Simulation summary

At the r²SCAN level, Au₂PtPd₃ (P4/mmm, #123) shows a single-crystal elastic constant C11 of 263 GPa, a single-crystal elastic constant C12 of 130 GPa, a single-crystal elastic constant C13 of 167 GPa, a single-crystal elastic constant C33 of 218 GPa, a single-crystal elastic constant C44 of 69.3 GPa and a single-crystal elastic constant C66 of 35.4 GPa.

At the r2SCAN+rVV10 level, Pu₂RbCs₃Br₉ (C2/m, #12) shows an unsigned on-site spin magnetic moment (Pu, w/ SOC) of 4.98 μ_B.

According to r²SCAN, a B_Al-Nᵢ pair in wurtzite AlN (P6₃mc, #186) has a binding energy E_b (B_Al[+] + Nᵢ[2+] ⇌ (B_Al–Nᵢ)[3+], positive means attraction) of 1.56 eV, a binding energy E_b (B_Al[+] + Nᵢ[+] ⇌ (B_Al–Nᵢ)[2+], positive means attraction) of 1.69 eV, a binding energy E_b (B_Al[0] + Nᵢ[+] ⇌ (B_Al–Nᵢ)[+], positive means attraction) of 1.16 eV, a binding energy E_b (B_Al[0] + Nᵢ[0] ⇌ (B_Al–Nᵢ)[0], positive means attraction) of 1.74 eV and a binding energy E_b (B_Al[0] + Nᵢ[-] ⇌ (B_Al–Nᵢ)[-], positive means attraction) of 1.70 eV.

At the HSE06 with r2SCAN's spin-orbit shift level, monolayer PtSeTe stacked on monolayer MoₓW₁₋ₓS₂ (x = 0.25) shows a calculated E_g(bottom layer) of 2.05 eV and a calculated E_g(top layer) of 1.13 eV.

According to r²SCAN, Y2IrAl7Ge4 (P-421m) has an electronic density of states N(E_F) with SO coupling of 0.18 per eV per atom.

At the r2SCAN+rVV10 level, a (001)-oriented surface of SnZn₂As₂I₂ (P-4m2, #115) shows a surface ionisation energy of 5.85 eV.

At the r²SCAN level, AgPSe (Pnma, #62) shows a single-crystal elastic constant C11 of 108 GPa, a single-crystal elastic constant C12 of 26.2 GPa, a single-crystal elastic constant C13 of 56.9 GPa, a single-crystal elastic constant C22 of 71.9 GPa, a single-crystal elastic constant C23 of 32.8 GPa and a single-crystal elastic constant C33 of 82.0 GPa.

At the r²SCAN level, SnAu₁₁Sr (C2/m, #12) shows a N(E_F) of 0.27 per eV per atom.

According to r²SCAN, BaCsPO₄ (P2₁/m, #11) has an electron effective mass at 24° from the normal to the bc plane of 0.46 m₀, an electron effective mass m_e* along the b direction of 0.50 m₀ and an electron mass 8° off the [10−1] direction of 0.53 m₀.

According to r²SCAN, wolframite-type MoZnO₄ (at 300 K) has a third-order anharmonic force in classically sampled thermal configurations as a percent of the harmonic force of 15, a 100 × τ_4ph⁻¹/τ_total⁻¹ for heat-carrying modes of 11 and a tunnelling contribution as a percentage of thermal conductivity of 12.

According to r²SCAN, Mg₂PuCe₆ (C2/m, #12) has a calculated E_g^SOC of 0.00 eV.

At the r2SCAN+rVV10 level, P4/mmm FePt(101) covered by Pm-3m ZrRh₃(111) shows a work of separation per unit area of 4.63 J m-2, a shortest nearest-neighbor distance across the interface of 2.60 angstrom and a work function of the film minus that of the substrate of -0.20 eV.